Calculated properties

Within r2SCAN, Y6ON5 (space group C2/m, No. 12) is found to have an energy above the hull (EAH) of 0.0 meV/atom, a cohesive energy of 6.50 eV atom⁻¹, a DOS at the Fermi level of 0.13 per eV per atom, a band-structure Sommerfeld coefficient γ_band of 3.6 mJ/(mol K²) and a density of 5.92 g cm⁻³.

Within r2SCAN, Pt2CuSi4 (space group Cc, No. 9) is found to have an energy above the hull (EAH) of 95 meV/atom, a cohesive energy of 5.16 eV atom⁻¹, a DOS at the Fermi level of 0.23 per eV per atom, a band-structure Sommerfeld coefficient γ_band of 3.78 mJ/(mol K²), a density of 8.45 g cm⁻³ and a formation energy with SOC of -0.309 eV atom⁻¹.

Within r2SCAN, CaLaRh2Al (space group Imm2, No. 44) is found to have an energy above the hull (EAH) of 12 meV/atom, a cohesive energy of 4.88 eV atom⁻¹, a DOS at the Fermi level of 0.49 per eV per atom, a band-structure Sommerfeld coefficient γ_band of 5.80 mJ/(mol K²) and a density of 6.38 g cm⁻³.

Within r2SCAN, Ti2Pd2In (space group P42/mnm, No. 136) is found to have an energy above the hull (EAH) of 0.0 meV/atom, a cohesive energy of 4.54 eV atom⁻¹, a DOS at the Fermi level of 0.67 per eV per atom, a band-structure Sommerfeld coefficient γ_band of 7.95 mJ/(mol K²) and a density of 8.30 g cm⁻³.

Nb3SeS3 (space group P63/m, No. 176) was studied in r2SCAN, where its energy above the hull (EAH) equals 38 meV/atom, its cohesive energy equals 5.58 eV atom⁻¹, its DOS at the Fermi level equals 0.44 per eV per atom, its band-structure Sommerfeld coefficient γ_band equals 7.28 mJ/(mol K²) and its density equals 5.24 g cm⁻³.

Within r2SCAN, La2PtAu (space group P21/m, No. 11) is found to have an energy above the hull (EAH) of 0.0 meV/atom, a cohesive energy of 5.33 eV atom⁻¹, a DOS at the Fermi level of 0.76 per eV per atom, a band-structure Sommerfeld coefficient γ_band of 7.16 mJ/(mol K²), a density of 10.48 g cm⁻³ and a formation energy with SOC of -1.085 eV atom⁻¹.

Within r2SCAN, CaYMg14 (space group P4/mmm, No. 123) is found to have an energy above the hull (EAH) of 27 meV/atom, a cohesive energy of 1.91 eV atom⁻¹, a DOS at the Fermi level of 0.37 per eV per atom, a band-structure Sommerfeld coefficient γ_band of 13.9 mJ/(mol K²) and a density of 2.02 g cm⁻³.

Within r²SCAN+rVV10, FrTlH (space group R-3m, No. 166) is found to have an energy above the hull (EAH) of 0.0 meV/atom, a DOS at the Fermi level of 0.06 per eV per atom, a band-structure Sommerfeld coefficient γ_band of 0.45 mJ/(mol K²), a density of 7.18 g cm⁻³ and a formation energy with SOC of -0.179 eV atom⁻¹.

Within r2SCAN, Mg2Au3Zn5 (space group Cmc21) is found to have an energy above the hull (EAH) of 28 meV/atom, a cohesive energy of 2.40 eV atom⁻¹, a DOS at the Fermi level of 0.23 per eV per atom, a band-structure Sommerfeld coefficient γ_band of 5.5 mJ/(mol K²), a density of 9.54 g cm⁻³ and a formation energy with SOC of -0.312 eV atom⁻¹.

Within r2SCAN, Ti4Ge2CN (space group P-3m1, No. 164) is found to have an energy above the hull (EAH) of 14 meV/atom, a cohesive energy of 5.95 eV atom⁻¹, a DOS at the Fermi level of 0.40 per eV per atom, a band-structure Sommerfeld coefficient γ_band of 7.60 mJ/(mol K²) and a density of 5.79 g cm⁻³.

Np2Pu3NbN6 (space group C2/m, No. 12) was studied in r2SCAN, where its energy above the hull (EAH) equals 10 meV/atom, its cohesive energy equals 6.02 eV atom⁻¹, its DOS at the Fermi level equals 0.44 per eV per atom, its band-structure Sommerfeld coefficient γ_band equals 12.4 mJ/(mol K²), its density equals 13.48 g cm⁻³ and its formation energy with SOC equals -1.562 eV atom⁻¹.

Within r2SCAN, Ba2AgGa7 (space group P-4m2, No. 115) is found to have an energy above the hull (EAH) of 7 meV/atom, a cohesive energy of 3.15 eV atom⁻¹, a DOS at the Fermi level of 0.34 per eV per atom, a band-structure Sommerfeld coefficient γ_band of 7.9 mJ/(mol K²) and a density of 6.40 g cm⁻³.

Within r2SCAN, Ca2Cu4GaSn3 (space group P-4m2, No. 115) is found to have an energy above the hull (EAH) of 39 meV/atom, a cohesive energy of 3.56 eV atom⁻¹, a DOS at the Fermi level of 0.37 per eV per atom, a band-structure Sommerfeld coefficient γ_band of 8.7 mJ/(mol K²), a density of 6.31 g cm⁻³ and a formation energy with SOC of -0.321 eV atom⁻¹.

Within r2SCAN, Ni8SnAs2 (space group P-1, No. 2) is found to have an energy above the hull (EAH) of 34 meV/atom, a cohesive energy of 4.36 eV atom⁻¹, a DOS at the Fermi level of 0.56 per eV per atom, a band-structure Sommerfeld coefficient γ_band of 14.5 mJ/(mol K²), a density of 9.15 g cm⁻³ and a formation energy with SOC of -0.158 eV atom⁻¹.

BaNi2P2 (space group Fddd, No. 70) was studied in r2SCAN, where its energy above the hull (EAH) equals 29 meV/atom, its cohesive energy equals 4.48 eV atom⁻¹, its DOS at the Fermi level equals 0.60 per eV per atom, its band-structure Sommerfeld coefficient γ_band equals 7.10 mJ/(mol K²) and its density equals 5.82 g cm⁻³.

Within r2SCAN, Ta2IrAu (space group P4/mmm, No. 123) is found to have an energy above the hull (EAH) of 69 meV/atom, a cohesive energy of 6.98 eV atom⁻¹, a DOS at the Fermi level of 0.71 per eV per atom, a band-structure Sommerfeld coefficient γ_band of 6.68 mJ/(mol K²), a density of 18.84 g cm⁻³ and a formation energy with SOC of -0.387 eV atom⁻¹.